Calculations on IrTe$_{6}$Br$_{3}$ [R-3c] with PBE yield a cell volume (hexagonal axes) of 2112 Å³ and a number of atoms in the cell of 60.

With PBE, we obtain for Cs$_{2}$TlIn$_{2}$ [I4/mmm] a unit-cell volume of 855.2 Å³ and a number of formula units Z of 4.

With vdW-DF3-opt2, we obtain for CdI2-type zirconium diselenide a cell volume V (Z = 1) of 74.64 Å³ and a volume per atom of 24.88 Å³.

Calculations on Ba$_{3}$CaAl$_{8}$ [Pmma] with r2SCAN yield a volume of the unit cell of 627.4 Å³, a number of formula units Z of 2 and a volume per atom of 26.14 Å³.